KPb2InCl6 in R3 | r2SCAN+rVV10 | unit cell volume (hexagonal axes) 918.9 Å³ | number of formula units Z 3